1. SrInN [No. 129]: TM unit cell volume 123.0 Å³, number of atoms in the cell 6
2. Ca2Co2SiN [No. 71]: r2SCAN meta-GGA cell volume V (Z = 2) 197.7 Å³